First-principles data

Ge1 Sc5 Te4 in R-3m / r²SCAN+rVV10 / unit cell volume (hexagonal axes, Z = 3): 730.5 Å³
Co1 Cu1 I1 La2 in Amm2 / r2SCAN / unit cell volume: 538.8 Å³ / number of formula units Z: 4
ZnCd3O4 in Pm-3m / LDA / unit cell volume: 95.19 Å³ / number of formula units Z: 1
LiIrAl2 in Fm-3m / rSCAN / unit cell volume (Z = 4): 215.7 Å³
B4 Si1 V3 in P-6m2 / r2SCAN / volume of the conventional unit cell: 73.44 Å³ / number of atoms in the cell: 8
K5 Na1 S3 in P-62m / PET-MAD-S 1.6+D3(BJ) (machine-learned potential) / conventional cell volume: 278.9 Å³ / number of formula units Z: 1 / volume per atom: 30.98 Å³
Fe1 Se1 Y3 in P2₁/m / r2SCAN / cell volume V (10 atoms): 250.3 Å³
Ge1 P8 Si5 in Pm / PET-OMAD-S (machine-learned potential) / cell volume V: 277.8 Å³ / number of atoms in the cell: 14
Au3 Co2 Ti3 in P-62m / r2SCAN / conventional cell volume (8 atoms): 119.4 Å³
Ni4 P3 Sc1 in P4/mmm / r2SCAN / unit cell volume (Z = 1): 99.60 Å³ / volume per atom: 12.45 Å³
Al2 P1 Sb1 in P3m1 / LDA / cell volume (4 atoms): 95.77 Å³
Heusler Co₂MnSi / revPBE+D3 / volume of the unit cell: 171.2 Å³ / number of atoms in the cell: 16
In1 Pd3 Sr2 in R-3m / r²SCAN+rVV10 / unit-cell volume (hexagonal axes): 387.7 Å³ / number of formula units Z: 3 / volume per atom: 21.54 Å³
Ag1 Ba1 Se3 Y1 in Cmcm / r2SCAN / volume of the conventional unit cell: 653.4 Å³ / number of atoms in the cell: 24
As1 Ba2 P1 S6 in R3 / rVV10 / cell volume V (hexagonal axes): 803.6 Å³ / number of formula units Z: 3 / volume per atom: 26.79 Å³
Cu1 O3 Si1 in Pmma / r²SCAN+U / unit cell volume: 126.5 Å³ / number of formula units Z: 2
Al2 As6 Ga3 In1 in P3m1 / PET-OMAD-S (machine-learned potential) / unit cell volume (12 atoms): 284.0 Å³
Ag8 Ba1 Zn4 in I4/mmm / r2SCAN / cell volume V: 478.9 Å³ / number of formula units Z: 2 / volume per atom: 18.42 Å³
Nb1 W1 in R-3m / PET-OMat-S (machine-learned potential) / cell volume V (hexagonal axes, Z = 3): 105.9 Å³
Cu7 O12 Y1 in Im-3 / r2SCAN / conventional cell volume: 378.9 Å³ / number of atoms in the cell: 40
Ba2 H4 Pd1 in I4/mmm / r2SCAN / cell volume V (14 atoms): 249.6 Å³ / volume per atom: 17.83 Å³
Lu1 Sn2 Zn1 in P4/nmm / HSE06 / volume of the unit cell (Z = 2): 180.5 Å³
S3 W1 in P-42₁m / PBEsol / unit-cell volume (Z = 4): 399.3 Å³
Ge1 S7 Se1 Sn3 in P3m1 / PBE+D3(BJ) / cell volume V: 263.7 Å³ / number of formula units Z: 1